Simulation summary

IrIn3 [Pnma] was studied in PET-MAD-S 1.6 (machine-learned potential), where its unit cell volume equals 334.6 Å³ and its number of atoms in the cell equals 16.
Within r2SCAN meta-GGA, Mg<sub>2</sub>AgZn [P4/mmm, no. 123] is found to have a unit cell volume (4 atoms) of 70.76 Å³.
Hf<sub>8</sub>B<sub>5</sub>C<sub>3</sub> [I4/mmm, no. 139] was studied in DFT (PBEsol), where its unit-cell volume (Z = 2) equals 419.3 Å³ and its volume per atom equals 13.10 Å³.
Within DFT (PBE), LiPZr<sub>2</sub>O<sub>6</sub> [P4/mmm, no. 123] is found to have a unit cell volume of 137.7 Å³ and a number of formula units Z of 1.
ZrTi4Ir [C2/m] was studied in r2SCAN meta-GGA, where its unit cell volume (12 atoms) equals 207.5 Å³.
NaSr2Y2Os6Si6 [I4/mmm] was studied in r2SCAN meta-GGA, where its unit-cell volume (Z = 2) equals 700.7 Å³.
Within r2SCAN+rVV10, RbTlCl<sub>2</sub> [Fm-3m, no. 225] is found to have a volume of the unit cell (Z = 4) of 452.3 Å³.
Sr<sub>2</sub>Ca<sub>2</sub>P<sub>3</sub> [C2/m, no. 12] was studied in r2SCAN+rVV10, where its unit cell volume (Z = 4) equals 760.5 Å³ and its volume per atom equals 27.16 Å³.
wurtzite GaAs [P6<sub>3</sub>mc, no. 186] was studied in DFT-LDA, where its cell volume V (4 atoms) equals 89.25 Å³.
Within PET-OMAD-S (machine-learned potential), Hf<sub>2</sub>VCN<sub>2</sub> [P3m1, no. 156] is found to have a unit-cell volume (Z = 1) of 63.85 Å³ and a volume per atom of 10.64 Å³.
GeSe<sub>2</sub> [P-3m1, no. 164] was studied in rev-vdW-DF2, where its conventional cell volume (Z = 1) equals 68.84 Å³.
Within r2SCAN+rVV10, Ba<sub>3</sub>In<sub>4</sub>Bi<sub>4</sub> [Immm, no. 71] is found to have a cell volume (Z = 2) of 771.5 Å³.
Within AM05, CaNbNO2 [P4mm] is found to have a unit cell volume (5 atoms) of 67.67 Å³.
Within r2SCAN+rVV10, TlAgCd2S4 [Pmn21] is found to have a unit-cell volume of 402.7 Å³ and a number of atoms in the cell of 16.
Within r2SCAN+U, Mg<sub>10</sub>FeO<sub>11</sub> [P-1, no. 2] is found to have a volume of the unit cell of 206.6 Å³, a number of atoms in the cell of 22 and a volume per atom of 9.390 Å³.
VReCl<sub>6</sub> [P-31c, no. 163] was studied in r2SCAN+U+rVV10, where its volume of the unit cell equals 366.1 Å³, its number of formula units Z equals 2 and its volume per atom equals 22.88 Å³.
TaVSe<sub>5</sub> [Pm, no. 6] was studied in PBE+D3(BJ), where its unit-cell volume equals 192.5 Å³ and its number of atoms in the cell equals 7.
SnGe2O6 [P42/mnm] was studied in r2SCAN meta-GGA, where its unit cell volume (Z = 2) equals 184.3 Å³.
BeSiAs<sub>2</sub> [Pmn2<sub>1</sub>, no. 31] was studied in DFT (PBEsol), where its unit-cell volume equals 151.2 Å³, its number of atoms in the cell equals 8 and its volume per atom equals 18.89 Å³.
Within r2SCAN meta-GGA, layered perovskite Li<sub>2</sub>SrTa<sub>2</sub>O<sub>7</sub> [I4/mmm, no. 139] is found to have a unit cell volume (Z = 2) of 283.2 Å³.
rock-salt MgS [Fm-3m] was studied in HSE06 hybrid DFT, where its unit cell volume (8 atoms) equals 140.3 Å³.
Within rev-vdW-DF2, SrCu<sub>2</sub>S<sub>2</sub> [P-3m1, no. 164] is found to have a unit cell volume (Z = 1) of 93.15 Å³.
Within r2SCAN meta-GGA, Ti6CoZn [I4/mmm] is found to have a unit cell volume (Z = 2) of 253.0 Å³.
WTiRu<sub>2</sub>C<sub>4</sub> [Pmm2, no. 25] was studied in SevenNet-0 (machine-learned potential), where its volume of the unit cell (Z = 1) equals 79.99 Å³.
Within RPBE, Mn<sub>2</sub>Al<sub>3</sub>Si<sub>3</sub>O<sub>11</sub>(OH)<sub>3</sub> [P2<sub>1</sub>/m, no. 11] is found to have a cell volume of 485.0 Å³ and a number of atoms in the cell of 50.
Within PET-OMat-S (machine-learned potential), simple cubic Bi [Pm-3m] is found to have a unit cell volume (1 atom) of 35.26 Å³.
Hf<sub>3</sub>Ni<sub>3</sub>Sb<sub>4</sub> [I-43d, no. 220] was studied in r2SCAN+rVV10, where its unit cell volume (Z = 4) equals 732.0 Å³.
Within CHGNet 0.3.0 (machine-learned potential), HfZrO<sub>4</sub> [I-4m2, no. 119] is found to have a unit cell volume (12 atoms) of 174.1 Å³.
BaZn<sub>4</sub> [I4/mmm, no. 139] was studied in r2SCAN meta-GGA, where its cell volume V (Z = 2) equals 220.1 Å³ and its volume per atom equals 22.01 Å³.
K<sub>3</sub>TlF<sub>4</sub> [Pm-3m, no. 221] was studied in r2SCAN+D3(BJ)-ATM, where its unit cell volume (8 atoms) equals 154.9 Å³.
Within r2SCAN meta-GGA, BaIn<sub>2</sub>Te<sub>2</sub>Se<sub>2</sub> [Cccm, no. 66] is found to have a cell volume of 1003 Å³ and a number of atoms in the cell of 28.
PdAuIn4 [P4/mmm] was studied in r2SCAN meta-GGA, where its unit cell volume (Z = 1) equals 135.8 Å³ and its volume per atom equals 22.64 Å³.